{"formula": "Cu₂GaAlS₄", "sg": "I4̄2m, #121", "xc": "HSE", "unit-cell volume [Å³]": 300.1, "number of formula units Z": 2}
{"formula": "Heusler HfPd₂Sn", "xc": "BEEF-vdW", "cell volume V (Z = 4) [Å³]": 291.9}
{"formula": "Tl₂PbNpCl₈", "sg": "P2/m, #10", "xc": "r2SCAN+U", "cell volume (Z = 1) [Å³]": 419.5}
{"formula": "TbOBr", "sg": "P4/nmm, #129", "xc": "r²SCAN", "volume of the conventional unit cell (6 atoms) [Å³]": 126.9}
{"formula": "CaAl2Se4", "sg": "Cccm", "xc": "r2SCAN+rVV10", "unit cell volume (28 atoms) [Å³]": 697.5}
{"formula": "ZrZnGa", "sg": "F4̄3m, #216", "xc": "PET-OMat-S (machine-learned potential)", "unit-cell volume [Å³]": 229.3, "number of atoms in the cell": 12}
{"formula": "fluorite-type AuGa₂", "xc": "optB88-vdW", "cell volume [Å³]": 242.6, "number of atoms in the cell": 12}
{"formula": "Al2In2GaN5", "sg": "R-3m", "xc": "GGA-PBEsol", "unit cell volume (hexagonal axes) [Å³]": 306.4, "number of formula units Z": 3}
{"formula": "BaSrC₂O₆", "sg": "Pm, #6", "xc": "vdW-DF3-opt2", "volume of the conventional unit cell [Å³]": 144.1, "number of formula units Z": 1}
{"formula": "Co (cobalt)", "sg": "Fd3̄m, #227", "xc": "SevenNet-l3i5 (machine-learned potential)", "cell volume (24 atoms) [Å³]": 275.9, "volume per atom [Å³]": 11.50}
{"formula": "ZnGeN₂ (zinc germanium nitride)", "sg": "P6̄m2, #187", "xc": "LDA", "remark": "doubtful: it relaxed to a cell whose proportions differ from the given one's by over 8%", "cell volume (4 atoms) [Å³]": 47.18}
{"formula": "UAs (uranium arsenide)", "sg": "Fm3̄m, #225", "xc": "HSE", "remark": "doubtful", "conventional cell volume (8 atoms) [Å³]": 213.7, "volume per atom [Å³]": 26.71}